Ba2AuP (space group Fm-3m), temperature: 600, bands: hse06, carriers: holes, doping: 19; perturbation theory (r2SCAN); ε∞ used in AMSET 14.9
silver gallium telluride (space group I-42d, No. 122), temperature: 600, bands: hse06, carriers: electrons, doping: 19; perturbation theory (r2SCAN); ε∞ used in AMSET 9.9
Ge2Te3 (space group R-3, No. 148), temperature: 600, bands: hse06, carriers: electrons, doping: 19; perturbation theory (r2SCAN); ε∞ used in AMSET 11.0